Simulation summary

formula	symmetry	functional	result
Sr6ZnTc2O12	C2/m	DFT (r2SCAN)	zinc electric field gradient (Vzz) -3.34 ×10²¹ V/m²; ηQ(Zn) 0.08; abs(CQ) for Zn 9.86 MHz; Zn NQR frequency ν_NQR (highest line) 2.95 MHz; technetium electric field gradient (Vzz) -3.30 ×10²¹ V/m²; ηQ(Tc) 1
C7H16B9N	Cc, No. 9	r2SCAN+rVV10	nitrogen electric field gradient (Vzz) -2.84 ×10²¹ V/m²; ηQ(N) 0.56; abs(CQ) for N 1.40 MHz; N NQR frequency ν_NQR (highest line) 1.25 MHz
Cs2AgCuBr4	Fddd, No. 70	r2SCAN+rVV10	copper electric field gradient (Vzz) 1.30 ×10²¹ V/m²; ηQ(Cu) 0.19; abs(CQ) for Cu 6.91 MHz; Cu NQR frequency ν_NQR (highest line) 3.47 MHz; bromine electric field gradient (Vzz) 13.4 ×10²¹ V/m²; ηQ(Br) 0.98
Fe12SiB5	Immm, No. 71	DFT (r2SCAN)	silicon electric field gradient (Vzz) 2.73 ×10²¹ V/m²; ηQ(Si) 0.38
SrRhGeN	P4/nmm, No. 129	DFT (r2SCAN)	germanium electric field gradient (Vzz) -10.5 ×10²¹ V/m²; ηQ(Ge) 0.00; abs(CQ) for Ge 49.7 MHz; Ge NQR frequency ν_NQR (highest line) 8.28 MHz; nitrogen electric field gradient (Vzz) 2.59 ×10²¹ V/m²; ηQ(N) 0.00
Sr2YFe2GaO7	Cc, No. 9	r2SCAN+U	yttrium electric field gradient (Vzz) -7.48 ×10²¹ V/m²; ηQ(Y) 0.46; gallium electric field gradient (Vzz) -7.89 ×10²¹ V/m²; ηQ(Ga) 0.13; abs(CQ) for Ga 32.6 MHz; Ga NQR frequency ν_NQR (highest line) 16.4 MHz
Na2PbNpBr8	P2/m, No. 10	r2SCAN+U	sodium electric field gradient (Vzz) 0.68 ×10²¹ V/m²; ηQ(Na) 0.09; abs(CQ) for Na 1.71 MHz; Na NQR frequency ν_NQR (highest line) 0.854 MHz; lead electric field gradient (Vzz) -33.2 ×10²¹ V/m²; ηQ(Pb) 0.24
ThPtH	P2_1/m, No. 11	DFT (r2SCAN)	hydrogen electric field gradient (Vzz) 0.03 ×10²¹ V/m²
alpha-KrF2	I4/mmm	r2SCAN+rVV10	krypton electric field gradient (Vzz) 158 ×10²¹ V/m²; ηQ(Kr) 0.00; abs(CQ) for Kr 992 MHz; Kr NQR frequency ν_NQR (highest line) 165 MHz; fluorine electric field gradient (Vzz) 30.0 ×10²¹ V/m²; ηQ(F) 0.00
Cs3CuZn2F9	C2/m	r2SCAN+U	copper electric field gradient (Vzz) 21.4 ×10²¹ V/m²; ηQ(Cu) 0.05; abs(CQ) for Cu 114 MHz; Cu NQR frequency ν_NQR (highest line) 56.9 MHz; zinc electric field gradient (Vzz) 6.38 ×10²¹ V/m²; ηQ(Zn) 0.10
Ag3Mn2Cl8	C2/m, No. 12	r2SCAN+U+rVV10	manganese electric field gradient (Vzz) -1.21 ×10²¹ V/m²; ηQ(Mn) 0.71; abs(CQ) for Mn 9.64 MHz; Mn NQR frequency ν_NQR (highest line) 2.68 MHz
CaPdAu2	P4/mmm	DFT (r2SCAN)	calcium electric field gradient (Vzz) 0.13 ×10²¹ V/m²; ηQ(Ca) 0.00; abs(CQ) for Ca 0.127 MHz; Ca NQR frequency ν_NQR (highest line) 0.027 MHz; palladium electric field gradient (Vzz) -5.48 ×10²¹ V/m²; ηQ(Pd) 0.00
Sr2Rh4IrSb3	P-4m2, No. 115	DFT (r2SCAN)	strontium electric field gradient (Vzz) 1.47 ×10²¹ V/m²; ηQ(Sr) 0.86; abs(CQ) for Sr 10.9 MHz; Sr NQR frequency ν_NQR (highest line) 1.70 MHz
Ba3NiNb2O9	P-3m1, No. 164	r2SCAN+U	nickel electric field gradient (Vzz) 0.069 ×10²¹ V/m²; ηQ(Ni) 0.09; abs(CQ) for Ni 0.271 MHz; Ni NQR frequency ν_NQR (highest line) 0.136 MHz; niobium electric field gradient (Vzz) 0.85 ×10²¹ V/m²; ηQ(Nb) 0.02
RbMnSbSe3	Cmc2_1, No. 36	r2SCAN+rVV10	rubidium electric field gradient (Vzz) 1.84 ×10²¹ V/m²; ηQ(Rb) 0.38; abs(CQ) for Rb 5.94 MHz; Rb NQR frequency ν_NQR (highest line) 3.04 MHz; manganese electric field gradient (Vzz) -2.84 ×10²¹ V/m²; ηQ(Mn) 0.21
(ClO2)BF4	Cc, No. 9	r2SCAN+rVV10	boron electric field gradient (Vzz) -0.38 ×10²¹ V/m²; ηQ(B) 0.86; abs(CQ) for B 0.376 MHz; B NQR frequency ν_NQR (highest line) 0.210 MHz; chlorine electric field gradient (Vzz) -19.5 ×10²¹ V/m²; ηQ(Cl) 0.21